DFT results

Formula  Symmetry  Case  Theory  Electronic heat capacity coefficient γ [mJ/(mol K²)]
Ni5Ag3  Cmmm  -  PBEsol+DMFT  116.64
Ni2Co3Ru2(010) surface  Cm  3.6 Å film  PBEsol+DMFT  70.35
PdLaGeN  P4/nmm  -  PBEsol+DMFT  3.940
Sn3RuY3Ge2  P-62m  -  PBEsol+DMFT  11.466
Cr2SrC2  I4/mmm  +1% biaxial strain in the (001) plane  PBEsol+DMFT  21.450
Sn6Ru5Co  C2/m  -  PBEsol+DMFT  81.07
MoWAl2Co4  Amm2  -  PBEsol+DMFT  27.632
Sn3TiSe8  -  free-standing 2D crystal  PBEsol+DMFT  4.58
PtV2Ge4  R-3m  on the lattice of PtNi2Ge4  PBEsol+DMFT  40.075
ZrCo2Ge2  I4/mmm  -  PBEsol+DMFT  9.930
TiBi2ScO6  R3  -  PBEsol+DMFT  6.87
Mo4VS4Se6  P3m1  on the lattice of VSn4S4Se6  PBEsol+DMFT  105.45